{"compound": "huebnerite MnO₄W", "method": "HSE06", "remark": "not the ground state", "average distance between Mn and its 6 nearest neighbours [Å]": 2.189}